Crystal, Symmetry, Functional, Result
Rb₄As₂O₇, "C2, monoclinic", r²SCAN, ΔE_hull 0.0 meV per atom; E_coh 4.01 eV atom⁻¹; mass density 4.05 g/cm^3
Fr₂LiPuBr₆, "Fm3̄m, cubic", r2SCAN+rVV10, ΔE_hull 0.0 meV per atom; mass density 5.66 g/cm^3; formation energy with SOC -1.964 eV atom⁻¹
K₂Cr₂HAsO₁₀, "P3₂, trigonal", r²SCAN, ΔE_hull 7 meV per atom; E_coh 4.40 eV atom⁻¹; mass density 2.80 g/cm^3
K₃WF₇, "Cm, monoclinic", r2SCAN+U, ΔE_hull 0.0 meV per atom; mass density 3.87 g/cm^3